First-principles data

| compound | symmetry | case | expt. | functional | result |
|---|---|---|---|---|---|
| CeK$_3$P$_2$S$_8$ | #14 | - | - | r2SCAN+rVV10 | theoretical direct band gap 0.93 eV |
| O$_8$SnTi$_3$ | #71 | - | - | DFT-HSE06 | theoretical direct band gap 3.38 eV; theoretical E$_{gap}$ with SO coupling 3.38 eV; theoretical direct band gap with SOC 3.38 eV |
| CeCoLi$_2$O$_4$ | #121 | - | - | DFT-HSE06 | theoretical direct band gap 2.51 eV |
| ClO$_3$SbTi | #12 | - | - | r2SCAN+rVV10 | theoretical direct band gap 2.18 eV; theoretical E$_{gap}$ with SO coupling 1.90 eV |
| BaCu$_2$O$_2$ | #141 | - | - | DFT-HSE06 | theoretical direct band gap 2.58 eV; theoretical E$_{gap}$ with SO coupling 2.55 eV |
| Na$_4$SSe | #141 | - | - | DFT-HSE06 | theoretical direct band gap 3.26 eV; theoretical E$_{gap}$ with SO coupling 3.19 eV |
| CuV$_2$O$_6$ (copper metavanadate) | #2 | - | - | DFT-PBEsol | theoretical direct band gap 0.79 eV |
| CaZnAsBr | R-3m | - | - | DFT-HSE06 | theoretical direct band gap 1.71 eV; theoretical E$_{gap}$ with SO coupling 1.63 eV |
| C$_{24}$H$_{27}$NO$_6$ | #1 | - | - | DFT-HSE06 | theoretical direct band gap 3.61 eV; theoretical E$_{gap}$ with SO coupling 3.61 eV |
| BiRuF6 | R-3 | - | - | DFT-HSE06 | theoretical direct band gap 2.65 eV |
| CoVSe3 | Ama2 | - | - | DFT-HSE06 | theoretical direct band gap 0.96 eV |
| Li$_6$TeO$_6$ (lithium orthotellurate) | #148 | - | - | DFT-HSE06 | theoretical direct band gap 5.26 eV; theoretical E$_{gap}$ with SO coupling 5.05 eV; theoretical direct band gap with SOC 5.27 eV |
| FrFe2S3 | Cmcm | - | - | DFT-HSE06 | theoretical direct band gap 2.48 eV; theoretical E$_{gap}$ with SO coupling 2.47 eV |
| N$_2$OTiZn$_2$ | #4 | - | - | DFT-HSE06 | theoretical direct band gap 4.16 eV |
| CuF$_5$Fr | #71 | - | - | DFT-HSE06 | theoretical direct band gap 2.57 eV; theoretical E$_{gap}$ with SO coupling 2.49 eV |
| Ni2FeGeO6 | P1 | - | - | DFT-HSE06 | theoretical direct band gap 2.06 eV |
| BH$_4$P | #51 | - | - | DFT-HSE06 | theoretical direct band gap 5.80 eV |
| AsBrHg$_3$S$_4$ | #186 | geometry optimized with r2SCAN | - | CAM-B3LYP | theoretical direct band gap 5.27 eV |
| AlFeO$_3$ | #62 | - | - | DFT-HSE06 | theoretical direct band gap 3.74 eV |
| OsSbTe | P21/c | - | - | DFT-HSE06 | theoretical direct band gap 1.78 eV; theoretical E$_{gap}$ with SO coupling 1.37 eV |
| Br$_6$NaRbTc | #163 | - | - | DFT-HSE06 | theoretical direct band gap 2.97 eV |
| orthorhombic silicon disulfide | - | - | - | DFT-HSE06 | theoretical direct band gap 4.66 eV |
| CdCu$_2$Se$_8$Si$_3$ | #5 | - | - | DFT-HSE06 | theoretical direct band gap 1.84 eV; theoretical E$_{gap}$ with SO coupling 1.78 eV |
| Bi$_2$GeO$_5$ | #36 | - | Bi2GeO5 (orthorhombic, Cmc21): optical gap = 3.35 eV (powder, nanostructure, from absorption edge near 370 nm, nanosheet microflowers, UV-vis diffuse reflectance) | DFT-HSE06 | theoretical direct band gap 3.87 eV; theoretical E$_{gap}$ with SO coupling 3.59 eV; ρ 7.96 g/cm³; formation energy with respect to competing phases 20 meV/atom |
| CaO$_5$SiZr | #15 | - | - | DFT-HSE06 | theoretical direct band gap 6.29 eV; theoretical E$_{gap}$ with SO coupling 6.27 eV |
| Np$_3$O$_8$Th | #221 | - | - | DFT-HSE06 | theoretical direct band gap 3.10 eV |
| KH3Se2O6 | Pbcn | on the r2SCAN+rVV10 structure | optical gap = 4.9 eV (single crystal, 298 K, approximate value, optical absorption edge) | r2SCANh | theoretical direct band gap 5.87 eV |
| ZrRuI6 | P31m | - | - | DFT-HSE06 | theoretical direct band gap 2.42 eV; theoretical E$_{gap}$ with SO coupling 2.21 eV; theoretical direct band gap with SOC 2.36 eV |
| Ca$_2$SiO$_4$ (dicalcium silicate) | #5 | - | - | DFT-HSE06 | theoretical direct band gap 5.87 eV; theoretical E$_{gap}$ with SO coupling 5.87 eV |
| RbTi2Br8 | P-1 | - | - | DFT-HSE06 | theoretical direct band gap 0.45 eV |
| O$_6$PaTi$_2$ | #162 | - | - | DFT-r2SCAN | theoretical direct band gap 0.37 eV; theoretical E$_{gap}$ with SO coupling 0.22 eV |
| As$_3$GdZn$_3$ | #194 | - | - | DFT-HSE06 | theoretical direct band gap 0.64 eV |